Calculated properties

Q: What does r2SCAN+rVV10 with HSE06 band edges give for a vacant Se site in WSeS in P-6m2, #187 (in the growth that favours it most)?
A: The formation energy (EF = Eg/2) is 1.84 eV.